First-principles data

Task: estimate the r²SCAN+rVV10 result for monoclinic Pt5RhBa12 (space group No. 12).
Answer: N(EF) 0.40 per eV per atom